Computed values

Cu1 Ni1 Pd6 (C2/m, no. 12) by r²SCAN => ΔE_hull 23 meV atom⁻¹, cohesive energy E_c 4.16 eV/atom, density of states at the Fermi level 1.03 per eV per atom, unrenormalised electronic heat capacity coefficient 19.36 mJ/(mol K²), mass per unit volume 11.16 g/cm^3
Cl1 Dy1 H2 O2 (P21/m, no. 11) by r2SCAN+rVV10 => C_V at 50 K 18.6 J/(mol K), C_V at 100 K 44.4 J/(mol K), C_V at 200 K 79.8 J/(mol K), C_V at 298 K 99.6 J/(mol K), C_V at 600 K 122.4 J/(mol K), C_V at 1000 K 130.8 J/(mol K)
Al4 Ga1 Mg1 (Cmmm, no. 65) by r²SCAN => ΔE_hull 68 meV atom⁻¹, cohesive energy E_c 3.14 eV/atom, density of states at the Fermi level 0.35 per eV per atom, unrenormalised electronic heat capacity coefficient 4.98 mJ/(mol K²), mass per unit volume 3.31 g/cm^3
La3Al5O12 (Ia-3d) by r²SCAN => C_V at 50 K 36 J/(mol K), C_V at 100 K 116 J/(mol K), C_V at 200 K 270 J/(mol K), C_V at 298 K 360 J/(mol K), C_V at 600 K 456 J/(mol K), C_V at 1000 K 482 J/(mol K)